Calculated properties

Hf2ZnCu (P4/mmm, #123)
functional: DFT (PBEsol)
unit cell volume (Z = 1): 67.25 Å³

Y5Sc3P8 (R-3m, #166)
functional: optPBE-vdW
unit cell volume (hexagonal axes, Z = 3): 1031 Å³

SrSn2BrF5 (P4mm)
functional: r2SCAN+rVV10
cell volume V: 152.5 Å³
number of formula units Z: 1

orthorhombic perovskite silver niobate (Pbcm, #57)
functional: r2SCAN+D3
volume of the unit cell: 484.0 Å³
number of formula units Z: 8

Li4NF (P4/nbm, #125)
functional: hybrid DFT (HSE06)
conventional cell volume (12 atoms): 112.2 Å³

gallium vanadate (GaVO4) (Cmmm, #65)
functional: DFT (PBEsol)
unit cell volume (Z = 2): 118.2 Å³

actinium dihydride (AcH2) (Fm-3m, #225)
functional: DFT (r2SCAN)
unit-cell volume (12 atoms): 207.1 Å³

β-TaNO (P21/c, #14)
functional: vdW-DF2
cell volume V (12 atoms): 137.5 Å³

In3AlP4 (Pm, #6)
functional: LAK
cell volume: 200.8 Å³
number of atoms in the cell: 8

IrPb (Cmcm, #63)
functional: PET-OMAD-S (machine-learned potential)
unit cell volume: 166.1 Å³
number of atoms in the cell: 8
volume per atom: 20.76 Å³

ScTaPd2Ge2 (R3m, #160)
functional: DFT (PBE)
unit-cell volume (hexagonal axes): 336.7 Å³
number of formula units Z: 3

Ga2PAs (P3m1, #156)
functional: PBE+D3(BJ)
conventional cell volume: 87.55 Å³
number of formula units Z: 1

Sr3AlO4F (P4/nmm)
functional: r2SCAN+rVV10
unit cell volume (Z = 2): 250.0 Å³

C13H9BrF3N (P21/m, #11)
functional: r2SCAN+rVV10
unit-cell volume (Z = 2): 542.2 Å³

CaCu4SbAs (Cmmm, #65)
functional: SCAN
unit-cell volume (Z = 4): 462.9 Å³

4H-SnS2 (P63mc)
functional: PBE+D3(BJ)
cell volume V: 134.9 Å³
number of atoms in the cell: 6

CuAuAgSn (F-43m, #216)
functional: DFT (PBEsol)
cell volume V (Z = 4): 273.8 Å³
volume per atom: 17.11 Å³

Y3PdNiCuIn3 (P-6, #174)
functional: hybrid DFT (HSE06)
unit cell volume (Z = 1): 188.9 Å³

CuNiFeF6 (P42nm, #102)
functional: r2SCAN+U
unit cell volume: 206.5 Å³
number of formula units Z: 2

Mg2Ge (P-62m)
functional: PET-OMAD-S (machine-learned potential)
unit-cell volume (Z = 3): 177.9 Å³

Ni3Sn4 (C2/m, #12)
functional: DFT (PBEsol)
volume of the conventional unit cell: 244.5 Å³
number of formula units Z: 2

Rb12GaGe4NbS18 (Cm, #8)
functional: r2SCAN+rVV10
unit cell volume (72 atoms): 2185 Å³

MoNi5 (P-62m, #189)
functional: DFT (r2SCAN)
cell volume V: 67.17 Å³
number of atoms in the cell: 6

YIr2Sn (I4/mmm, #139)
functional: optB88-vdW
unit cell volume (Z = 2): 150.4 Å³

YAlTa2O8 (P2, #3)
functional: DFT (PBEsol)
conventional cell volume (12 atoms): 137.1 Å³

PdPtTe3 (R-3m)
functional: DFT (r2SCAN)
unit cell volume (hexagonal axes): 735.6 Å³
number of formula units Z: 6

Cs2Li2US4 (C2/m, #12)
functional: r2SCAN+rVV10
volume of the unit cell: 466.7 Å³
number of atoms in the cell: 18

Ag3Pb (Fm-3m, #225)
functional: DFT (PBE)
unit cell volume: 332.0 Å³
number of atoms in the cell: 16

NiAs-type PtPb
functional: vdW-DF2
volume of the conventional unit cell (4 atoms): 106.1 Å³

Pt3NiSi4 (P21/m)
functional: DFT (r2SCAN)
volume of the unit cell: 228.7 Å³
number of atoms in the cell: 16
volume per atom: 14.29 Å³

lutetium nickel borocarbide (LuNi2B2C) (I4/mmm, #139)
functional: SCAN
cell volume (12 atoms): 123.6 Å³

ZrTaHf2 (Fm-3m)
functional: DFT (PBEsol)
unit cell volume (Z = 4): 324.5 Å³
volume per atom: 20.28 Å³